At the r2SCAN+rVV10 level, orthorhombic I (Immm, No. 71) shows a volume of the unit cell (2 atoms) of 80.44 Å³ and a volume per atom of 40.22 Å³.
According to LAK, LiAg2Al (Fm-3m) has a volume of the unit cell (Z = 4) of 266.0 Å³.
According to r2SCAN+rVV10, tetragonal CuN3 (I4_1/amd, No. 141) has a volume of the unit cell (Z = 8) of 364.2 Å³.
According to r2SCAN, orthorhombic SrCa2Cr3Ni3P6 (F222, No. 22) has a volume of the unit cell of 982.2 Å³ and a number of atoms in the cell of 60.
According to r2SCAN+rVV10, monoclinic PtIBr (Cm, No. 8) has a volume of the unit cell (Z = 2) of 180.5 Å³.
According to r2SCAN+D4, Ba3Mg4O7 (Immm) has a volume of the unit cell of 458.2 Å³ and a number of atoms in the cell of 28.
At the r2SCAN level, monoclinic LiAgP2 (Cc, No. 9) shows a volume of the unit cell of 286.2 Å³ and a number of atoms in the cell of 16.
According to HSE06, trigonal LaMnNbO6 (P312, No. 149) has a volume of the unit cell of 117.3 Å³ and a number of formula units Z of 1.
According to r2SCAN, Ti6ON2 (Pnnm) has a volume of the unit cell of 220.0 Å³ and a number of atoms in the cell of 18.
According to r2SCAN, orthorhombic Mg2BiPO6 (Cmcm, No. 63) has a volume of the unit cell (40 atoms) of 489.6 Å³.
According to PBE, rhombohedral ZrMoN2 (R-3m, No. 166) has a volume of the unit cell (hexagonal axes, 12 atoms) of 133.2 Å³.
According to SevenNet-l3i5+D3(BJ) (machine-learned potential), zinc blende ZnSe (F-43m, No. 216) has a volume of the unit cell of 181.9 Å³, a number of formula units Z of 4 and a volume per atom of 22.73 Å³.
At the PBEsol level, cubic Mo3N4 (Pm-3m, No. 221) shows a volume of the unit cell (7 atoms) of 72.17 Å³.
At the r2SCAN level, Na3Y4AgSe4S4 (Cm) shows a volume of the unit cell (32 atoms) of 765.8 Å³.
According to r2SCAN, tetragonal Ta3Al4 (I4/mmm, No. 139) has a volume of the unit cell of 235.3 Å³ and a number of formula units Z of 2.
According to HSE06, tetragonal Au5Pt (P4/mmm, No. 123) has a volume of the unit cell (6 atoms) of 102.6 Å³.
At the PBEsol level, tetragonal Mn2CoZn (P4mm, No. 99) (remark: doubtful) shows a volume of the unit cell (Z = 1) of 45.50 Å³.
According to PET-OMat-S (machine-learned potential), hexagonal Ti2AlN (P6_3/mmc, No. 194) has a volume of the unit cell (8 atoms) of 106.1 Å³ and a volume per atom of 13.26 Å³.
At the r2SCAN level, triclinic ordered AuSeBr0.75Cl0.25 (P1, No. 1) shows a volume of the unit cell of 345.3 Å³, a number of atoms in the cell of 12 and a volume per atom of 28.78 Å³.
According to LDA, monoclinic Sc6Bi2SbS3 (C2/m, No. 12) has a volume of the unit cell of 489.8 Å³ and a number of formula units Z of 2.
According to WC, rhombohedral BaPbCl6 (R-3m, No. 166) has a volume of the unit cell (hexagonal axes, Z = 3) of 676.3 Å³ and a volume per atom of 28.18 Å³.
According to PET-OMat-S (machine-learned potential), orthorhombic ZrTa5Mo6 (Immm, No. 71) has a volume of the unit cell (24 atoms) of 410.4 Å³.
At the PBEsol level, Ba2CuO2Cl (R-3m) shows a volume of the unit cell (hexagonal axes) of 436.2 Å³ and a number of formula units Z of 3.
At the PBE level, trigonal ZnSiP2 (P3m1, No. 156) shows a volume of the unit cell of 78.25 Å³ and a number of atoms in the cell of 4.